Computed values

With Stillinger-Weber (force field), we obtain for the cadmium mercury zinc sulfide Cd2HgZn2S5 (space group #160) a volume of the conventional unit cell (hexagonal axes) of 681.5 Å³, a number of formula units Z of 3 and a volume per atom of 22.72 Å³. With r2SCAN, we obtain for BrI3Na2Sn (space group #107) a unit-cell volume of 609.8 Å³ and a number of atoms in the cell of 14. Calculations on the calcium niobium oxide CaNb2O6 (space group #123) with r2SCAN yield a cell volume V of 120.9 Å³ and a number of atoms in the cell of 9. With optB88-vdW, we obtain for the tantalum tungsten silicide Ta2WSi6 (space group #21) a unit cell volume (Z = 2) of 261.4 Å³ and a volume per atom of 14.52 Å³. With r²SCAN+D3(BJ), we obtain for VSb3S8 (space group R-3m) a unit cell volume (hexagonal axes) of 802.8 Å³ and a number of formula units Z of 3. Calculations on the zirconium aluminum nitride Zr3AlN (space group #63) with r²SCAN+D3(BJ)-ATM yield a volume of the unit cell (20 atoms) of 346.7 Å³ and a volume per atom of 17.34 Å³. With r2SCAN, we obtain for PdSi2P3 (space group Imm2) a unit cell volume (12 atoms) of 220.0 Å³. Calculations on GeO7SiSnZr (space group #1) with PBEsol yield a unit cell volume (Z = 1) of 145.6 Å³. With PET-OMat-S (machine-learned potential), we obtain for the indium aluminum nitride In2AlN3 (space group #156) a unit cell volume (Z = 2) of 170.4 Å³. With r2SCAN, we obtain for the indium ruthenium oxide In2RuO5 (space group #15) a cell volume (Z = 4) of 376.3 Å³. Calculations on Cs2F6Si (space group #225) with RPBE yield a volume of the unit cell of 836.7 Å³ and a number of atoms in the cell of 36. With PBE+D3(BJ), we obtain for GeS2 (space group #72) a volume of the unit cell (Z = 4) of 305.0 Å³. With PBE, we obtain for the ruthenium platinum cobalt silicide Ru2PtCoSi4 (space group #6) a unit-cell volume of 108.1 Å³ and a number of atoms in the cell of 8. Calculations on GePb2Se2Te (space group #156) with CAM-B3LYP (remark: doubtful: it relaxed to a cell whose proportions differ from the given one's by over 8%) yield a cell volume of 190.1 Å³ and a number of formula units Z of 1. Calculations on InGaAlAs3 (space group P3m1) with GFN1-xTB (tight binding) yield a unit cell volume of 141.9 Å³ and a number of formula units Z of 1. With PBEsol, we obtain for the bismuth ruthenium oxide BiRuO3 (space group #160) a unit-cell volume (hexagonal axes) of 188.2 Å³, a number of formula units Z of 3 and a volume per atom of 12.55 Å³. Calculations on Hf3P4Sb2Sr3 (space group #2) with r2SCAN yield a unit cell volume of 301.3 Å³ and a number of atoms in the cell of 12. With LDA, we obtain for the lead manganese chloride PbMnCl6 (space group #51) a unit cell volume of 378.4 Å³ and a number of formula units Z of 2. With r2SCAN, we obtain for Nb2ZrTiSi4 (space group Pm) a volume of the unit cell of 125.8 Å³ and a number of atoms in the cell of 8. Calculations on the Ag-Sn compound Ag2Sn (space group #166) with r2SCAN yield a conventional cell volume (hexagonal axes, 9 atoms) of 181.8 Å³ and a volume per atom of 20.20 Å³. With PBEsol, we obtain for AsInP2Se6 (space group #4) a cell volume V (20 atoms) of 500.2 Å³. Calculations on strontianite (SrCO3) (space group Pnma) with PBEsol yield a cell volume of 255.5 Å³ and a number of atoms in the cell of 20. Calculations on ZnSiSb2 (space group I-42d) with r2SCAN yield a unit-cell volume (16 atoms) of 439.4 Å³. Calculations on C6H6AlIO2 (space group P-1) with r²SCAN+D3(BJ) yield a unit cell volume (32 atoms) of 387.6 Å³ and a volume per atom of 12.11 Å³. Calculations on the Mg-Mo-Pt compound Mg2MoPt9 (space group #123) with r2SCAN yield a conventional cell volume (Z = 1) of 182.0 Å³ and a volume per atom of 15.17 Å³. Calculations on BiGa4P3 (space group #160) with PET-OMAD-S (machine-learned potential) yield a volume of the conventional unit cell (hexagonal axes, 24 atoms) of 540.3 Å³. With PBEsol, we obtain for Ge2PbSi (space group #160) a volume of the conventional unit cell (hexagonal axes) of 312.5 Å³ and a number of atoms in the cell of 12. With PBEsol, we obtain for CsB3S5 (space group P1) a volume of the unit cell of 207.0 Å³, a number of atoms in the cell of 9 and a volume per atom of 23.00 Å³. Calculations on the magnesium niobium oxide Mg3Nb2O8 (space group #12) with r²SCAN+rVV10 yield a volume of the conventional unit cell (Z = 2) of 318.0 Å³. Calculations on the In-Al compound InAl2 (space group #12) with HSE06 (remark: doubtful: it relaxed to a cell whose proportions differ from the given one's by over 8%) yield a cell volume of 119.4 Å³, a number of formula units Z of 2 and a volume per atom of 19.89 Å³. Calculations on C3Ge2Si5 (space group #119) with PET-OMat-S (machine-learned potential) yield a cell volume V of 282.9 Å³ and a number of formula units Z of 2. With PBEsol, we obtain for AsSe4Ta (space group #65) a volume of the unit cell (12 atoms) of 288.6 Å³.